DFT results

Zr2NiAs2 (P63/mmc, #194) by r²SCAN+rVV10 => magnetic moment 0.00 μB/formula unit
Cd2In2Te5 (P21, #4) by r²SCAN+rVV10 => magnetic moment per formula unit 0.00 μB